Calculated properties

Calculations on holes in BeP2 (P41212) with HSE06+SOC yield a Seebeck coefficient at 900 K and a carrier concentration of 1e+18 cm⁻³ of 706 uV/K, a Seebeck coefficient at 900 K and a carrier concentration of 1e+19 cm⁻³ of 508 uV/K, a Seebeck coefficient at 900 K and a carrier concentration of 1e+20 cm⁻³ of 314 uV/K and a Seebeck coefficient at 900 K and a carrier concentration of 1e+21 cm⁻³ of 149 uV/K.

Calculations on Eu1 Fe1 O1 Se1 (P4/nmm, No. 129) with r²SCAN yield a net magnetization of 0.75 μB per atom.

Calculations on Fr1 Mo3 O8 (P-3m1, No. 164) with r2SCAN+U yield an energy above the hull (EAH) of 0.0 meV atom⁻¹, a calculated density of 4.32 g/cm^3 and a ΔHf (incl. SOC) of -2.066 eV/atom.

Calculations on Sb3 Te1 Y4 (Pmmm, No. 47) with PBEsol yield a modulus of rigidity of 39 GPa and an E-modulus of 98 GPa.

Calculations on Co2 Fe2 Y1 (I4/mmm, No. 139) with r²SCAN yield a first-neighbor distance r(Co–Co) of 2.27 Å, a Fe–Co nearest-neighbor distance of 2.36 Å and an Y–Co nearest-neighbor distance of 3.00 Å.

Calculations on V5Mn4Ru (P4/mmm) with r²SCAN yield an electric field gradient (EFG) Vzz at ruthenium nuclei of 2.54 ×10²¹ V/m², an EFG asymmetry (Ru) of 0.00, a magnitude of CQ(Ru) of 28.2 MHz and a highest nuclear quadrupole resonance frequency of ruthenium of 8.47 MHz.

With r²SCAN, we obtain for glaserite-type K3LuV2O8 a position of the strongest infrared absorption band of 763 cm^-1, an integrated IR intensity (strongest peak) of 6229 km/mol, a total integrated IR intensity of 10845 km/mol and a highest LO frequency of the IR-active modes of 1011 cm^-1.

With PBEsol, we obtain for As1 Br5 Rb2 (I4mm, No. 107) an elastic Debye temperature θD of 130.4 K.

Calculations on Cl4 F2 Tc1 Tl2 (C2/m, No. 12) with r2SCAN+rVV10 yield a size of the spin moment per technetium atom with spin-orbit interaction included of 1.62 Bohr magnetons.

With r2SCAN+rVV10 with HSE06 band edges, we obtain for the cubic SrTiO3(100)/tetragonal CdZnTe2(001) [zincblende (100)] interface, lattice match 2 a valence band discontinuity ΔEv (positive if higher in SrTiO3) of -1.81 eV and a conduction band discontinuity ΔEc (positive if higher in SrTiO3) of -0.00142 eV.

Calculations on Zn3MnO4 (Pmn21) with r2SCAN+U and HSE06 yield an elastic stiffness C44 of 33.7 GPa, an elastic stiffness C55 of 33.8 GPa and an elastic stiffness C66 of 34.6 GPa.

Calculations on Co1 Mg1 O6 Ru1 (P-31c, No. 163) with r2SCAN+U yield a N(EF) of 0.27 per eV per atom.

Calculations on holes in the valence band of germanium selenide (GeSe) (R-3m, No. 166) with HSE06+SOC yield a Seebeck coefficient at 300 K and a carrier concentration of 1e+18 cm⁻³ of 292 uV/K, a Seebeck coefficient at 300 K and a carrier concentration of 1e+19 cm⁻³ of 252 uV/K and a Seebeck coefficient at 300 K and a carrier concentration of 1e+20 cm⁻³ of 82 uV/K.

Calculations on La2 Rh4 Sn3 (Cmce, No. 64) with r²SCAN yield an ε2^inter(0.5 eV) of 61, an ε2^inter(0.75 eV) of 52, an ε2^inter(1 eV) of 36, an ε2^inter(1.25 eV) of 27, an ε2^inter(1.5 eV) of 20 and an ε2^inter(2 eV) of 20.

Calculations on C14H12CuN8S2 (C2/c, No. 15) with r2SCAN+rVV10 shifted to the HSE06 gap yield a direct absorption edge (α = 1 μm⁻¹) of 3.47 eV, a calculated blueshift of the absorption onset from the bandgap of 0.22 eV, a direct absorption edge (α = 10 μm⁻¹) of 3.75 eV, a coefficient of direct absorption for 589 nm light of 0.00 per μm and a limiting efficiency of a 0.5-micrometre-thick solar cell based on the direct absorption spectrum of 1.2 %.

Calculations on Hf3 Rh5 (Cmmm, No. 65) with r²SCAN yield a N(EF) of 0.42 per eV per atom.

Calculations on Hf3Si2 on Si(001), with segregated In with r²SCAN yield an interface energy per unit area of 1.17 J/m^2.

Calculations on Rb2PdF5 (P4/mmm) (-2.4% biaxial strain in the (100) plane) with PBEsol yield a lowest ω_opt(Γ) (< 0 if imaginary) of 57.42 cm^-1.

Calculations on MgAg2F8 (I422) with HSE06 yield a cell volume per atom of 13.2 Å3/atom.

With PBEsol, we obtain for Ga4 O8 Ti1 (C2/m, No. 12) (at a pressure of 4 GPa) a calculated Eg^dir of 2.643 eV.

Calculations on Cu1 K1 S1 (P6_3/mmc, No. 194) with HSE06 yield a calculated energy band gap of 1.64 eV.

With PBEsol, we obtain for Sr2MnSeO6 (I4/m) (on the lattice of Sr2MnTeO6) a lowest ω_opt(Γ) (< 0 if imaginary) of -402.8 cm^-1.

With r2SCAN+rVV10, we obtain for ordered Na0.5Li0.5AgCl2 (Pmn2_1, No. 31) an electric field gradient (EFG) Vzz at sodium nuclei of 0.53 ×10²¹ V/m², an EFG asymmetry (Na) of 0.00, a magnitude of CQ(Na) of 1.33 MHz, a highest nuclear quadrupole resonance frequency of sodium of 0.663 MHz, an electric field gradient (EFG) Vzz at lithium nuclei of -0.063 ×10²¹ V/m² and an EFG asymmetry (Li) of 0.02.

With PBEsol, we obtain for Re8 Tc6 Ti9 W9 (Fm-3m, No. 225) a heat of formation of -0.29 eV/atom.